A neutral vacancy on the zirconium sublattice (V<sub>Zr</sub>) in cubic zirconium(IV) carbide (Zr-rich) was studied in r²SCAN, where its unrelaxed formation energy equals 10.42 eV and its change of net moment equals 0.0 μB.
Within r²SCAN, a neutral vacancy on the copper sublattice (V<sub>Cu</sub>) in orthorhombic CuSi<sub>2</sub>P<sub>3</sub> [Imm2] (Cu-rich) is found to have a unrelaxed formation energy of 1.24 eV and a change of net moment of 0.0 μB.
Within r²SCAN, a neutral vacancy on the zinc sublattice (V<sub>Zn</sub>) in monoclinic ErZn<sub>11</sub>Al [C2/m] (site 2d at 0 0.5 0.5, Zn-rich) is found to have a unrelaxed formation energy of 0.72 eV.
A neutral vacancy on the vanadium sublattice (v<sub>V</sub>) in cubic TiV<sub>2</sub>O<sub>7</sub> [Pa-3] (V-rich) was studied in r²SCAN, where its unrelaxed formation energy equals 17.33 eV and its change of net moment equals 1 μB.
Within r2SCAN+rVV10, a neutral La vacancy in La3Cu3Bi4 [I-43d] (La-rich) is found to have a unrelaxed formation energy of 5.01 eV.
A neutral Se vacancy in La2Mn2O3Se2 [I4/mmm] (Se-rich) was studied in r²SCAN, where its unrelaxed formation energy equals 4.29 eV and its change of net moment equals 0.0 μB.
A neutral vacancy on the indium sublattice (V<sub>In</sub>) in rhombohedral ordered In<sub>0.5</sub>Ga<sub>0.5</sub>F<sub>3</sub> [R-3] (In-rich) was studied in r²SCAN, where its unrelaxed formation energy equals 15.57 eV and its change of net moment equals 1 μB.
Within r²SCAN, a neutral vacancy on the aluminum sublattice (V<sub>Al</sub>) in orthorhombic FeAl<sub>6</sub> [Cmcm] (site 8f at 0 0.35 0.1, Al-rich) is found to have a unrelaxed formation energy of 0.89 eV and a change of net moment of 0.0 μB.
Within r2SCAN+U, a neutral vacancy on the cobalt sublattice (V<sub>Co</sub>) in brownmillerite-type Sr<sub>2</sub>Co<sub>2</sub>O<sub>5</sub> [Ima2] (site 4a at 0 0 0.5, Co-rich) is found to have a unrelaxed formation energy of 4.97 eV and a change of net moment of -2.4 μB.
Within r²SCAN, a neutral O vacancy in Al11O15N [P1] (site 1a at 0.04 0.49 0.23, O-rich) is found to have a unrelaxed formation energy of 7.17 eV and a change of net moment of 0.0 μB.
Within r2SCAN+rVV10, a neutral Zn vacancy in HgZnTe2 [I-42d] (Zn-rich) is found to have a unrelaxed formation energy of 2.45 eV and a change of net moment of 0.0 μB.
A neutral vacancy on the iron sublattice (V<sub>Fe</sub>) in monoclinic Fe<sub>6</sub>Ge<sub>5</sub> [C2/m] (site 4e at 0.25 0.25 0, Fe-rich) was studied in r²SCAN, where its unrelaxed formation energy equals 0.74 eV and its change of net moment equals -1.8 μB.
Within r²SCAN, a neutral vacancy on the gallium sublattice (V<sub>Ga</sub>) in FeSi-type PdGa (Ga-rich) is found to have a unrelaxed formation energy of 2.08 eV and a change of net moment of 0.0 μB.
A neutral vacancy on the indium sublattice (V<sub>In</sub>) in A-site-ordered spinel CuInCr<sub>4</sub>Se<sub>8</sub> (In-rich) was studied in r²SCAN, where its unrelaxed formation energy equals 2.82 eV.
A neutral vacancy on the chlorine sublattice (V<sub>Cl</sub>) in β-zirconium chloronitride (Cl-rich) was studied in r2SCAN+rVV10, where its unrelaxed formation energy equals 4.41 eV.
Within r²SCAN, a neutral Sn vacancy in IrSn4 [P3121] (site 3b at 0.08 0 5/6, Sn-rich) is found to have a unrelaxed formation energy of 1.12 eV and a change of net moment of 0.0 μB.
A neutral P vacancy in Zn2Sn2As3P [C2] (P-rich) was studied in r2SCAN+rVV10, where its unrelaxed formation energy equals 2.79 eV and its change of net moment equals 0.9 μB.
A neutral vacancy on the yttrium sublattice (V<sub>Y</sub>) in orthorhombic Y<sub>5</sub>Ge<sub>4</sub> [Cmce] (site 4a at 0 0 0, Y-rich) was studied in r²SCAN, where its unrelaxed formation energy equals 3.36 eV.
A neutral vacancy on the oxygen sublattice (V<sub>O</sub>) in tetragonal ordered Hf<sub>0.875</sub>Zr<sub>0.125</sub>O<sub>2</sub> [I-4m2] (site 8i at 0.25 0 0.4, O-rich) was studied in r²SCAN, where its unrelaxed formation energy equals 6.59 eV and its change of net moment equals 0.0 μB.
Within r²SCAN, a neutral vacancy on the phosphorus sublattice (V<sub>P</sub>) in monoclinic ZrCr<sub>5</sub>P<sub>3</sub> [P2<sub>1</sub>/m] (site 2e at 0.57 0.25 0.83, P-rich) is found to have a unrelaxed formation energy of 4.10 eV and a change of net moment of 1.1 μB.
A neutral Zn vacancy in V2Ru3Zn [P4/mmm] (Zn-rich) was studied in r²SCAN, where its unrelaxed formation energy equals 2.28 eV.
A neutral vacancy on the dysprosium sublattice (V<sub>Dy</sub>) in tetragonal DyOs<sub>2</sub>Si<sub>2</sub> [I4/mmm] (Dy-rich) was studied in r²SCAN, where its unrelaxed formation energy equals 5.27 eV and its change of net moment without 4f moments equals 0.0 μB.
Within r²SCAN, a neutral H vacancy in Sr2Cu(HSeO3)2(SeO3)2 [P-1] (H-rich) is found to have a unrelaxed formation energy of 2.95 eV and a change of net moment of 1 μB.
A neutral Ti vacancy in TiW3 [Fm-3m] (Ti-rich) was studied in r²SCAN, where its unrelaxed formation energy equals 4.12 eV and its change of net moment equals 0.0 μB.